GAM run on In4TlI2Br3 [#44] finished: unit cell volume = 880.9 Å³, number of atoms in the cell = 20
r2SCAN-L run on Ru2GeO [R3m] finished: unit cell volume (hexagonal axes) = 160.7 Å³, number of formula units Z = 3
r2SCAN meta-GGA run on Fe4PdPt3 [Pmmm] finished: volume of the unit cell = 110.9 Å³, number of atoms in the cell = 8
DFT-LDA run on rocksalt GaP [#225] finished: unit cell volume (Z = 4) = 130.8 Å³
PET-OMat-S (machine-learned potential) run on NbTaO5 [#107] finished: volume of the unit cell (Z = 2) = 272.9 Å³, volume per atom = 19.49 Å³
r2SCAN meta-GGA run on Mg3PtCu2 [P-3m1] finished: cell volume = 183.4 Å³, number of atoms in the cell = 12
MACE-MPA-0 (machine-learned potential) run on MgSc2N [R-3m] finished: unit cell volume (hexagonal axes, 12 atoms) = 213.4 Å³, volume per atom = 17.78 Å³
r2SCAN meta-GGA run on V2MnCoB4 [Pmm2] finished: conventional cell volume (Z = 1) = 69.36 Å³
PET-MAD-S 1.6 (machine-learned potential) run on In2Al2P2SbAs [Pm] finished: unit-cell volume = 206.7 Å³, number of formula units Z = 1, volume per atom = 25.84 Å³
DFT (PBEsol) run on cubic perovskite SrSiO3 finished: conventional cell volume = 48.94 Å³, number of atoms in the cell = 5
r2SCAN+rVV10 run on OsCs4H6 [#229] finished: unit cell volume (22 atoms) = 616.7 Å³
revPBE run on CdCl2-type NiCl2 [#166] (remark: it relaxed far from the starting structure) finished: cell volume V (hexagonal axes) = 257.4 Å³, number of atoms in the cell = 9
rVV10 run on Sr2SeI2 [#166] finished: cell volume V (hexagonal axes, Z = 3) = 579.7 Å³, volume per atom = 38.64 Å³
DFT (PBEsol) run on Ta2Ca2O7 [#12] finished: cell volume (Z = 2) = 351.4 Å³
DFT (PBEsol) run on Au4Ge4BiSb3 [#156] finished: conventional cell volume = 262.7 Å³, number of formula units Z = 1
DFT-LDA run on Bi2CaS4 [#12] finished: cell volume (Z = 2) = 374.7 Å³, volume per atom = 26.76 Å³
MACE-MPA-0 (machine-learned potential) run on WHfN [#156] finished: cell volume V (Z = 1) = 40.65 Å³
DFT (PBE) run on double perovskite ReFeCa2O6 finished: unit cell volume (Z = 2) = 234.0 Å³
DFT (PBEsol) run on AgPt5Se [#123] finished: cell volume V = 113.2 Å³, number of formula units Z = 1, volume per atom = 16.18 Å³
r2SCAN meta-GGA run on KBO2 [I-42d] finished: cell volume (16 atoms) = 160.0 Å³, volume per atom = 10.00 Å³
PBEsol+D3(BJ) run on GeP [#166] finished: unit-cell volume (hexagonal axes) = 241.3 Å³, number of atoms in the cell = 12
LAK run on CoIrRuNb [#47] finished: cell volume V = 57.58 Å³, number of formula units Z = 1, volume per atom = 14.40 Å³
SevenNet-l3i5 (machine-learned potential) run on Cs2S2O5 [#1] finished: unit cell volume = 226.2 Å³, number of atoms in the cell = 9
DFT (PBE) run on cattierite (CoS2) finished: unit-cell volume (12 atoms) = 167.0 Å³
HSE06 hybrid DFT run on Zn3CdSe2Te2 [#160] finished: cell volume (hexagonal axes) = 659.8 Å³, number of formula units Z = 3
r2SCAN meta-GGA run on low clinoenstatite MgSiO3 finished: unit cell volume = 415.2 Å³, number of formula units Z = 8
DFT (PBE) run on cubic perovskite TiCaO3 finished: unit cell volume = 58.67 Å³, number of formula units Z = 1, volume per atom = 11.73 Å³
rev-vdW-DF2 run on MoSnTe4 [#164] finished: conventional cell volume (6 atoms) = 169.6 Å³
DFT (PBE) run on NiMg3C4 [#71] finished: unit cell volume (16 atoms) = 177.7 Å³
PBE+D3(BJ) run on ZrHfSe4 [#10] finished: unit cell volume = 145.8 Å³, number of formula units Z = 1
DFT (PBEsol) run on Au2BiInO4 [P-3m1] finished: cell volume V = 130.4 Å³, number of atoms in the cell = 8
r2SCAN+rVV10 run on BiScEu [#139] finished: unit cell volume (Z = 4) = 354.2 Å³, volume per atom = 29.52 Å³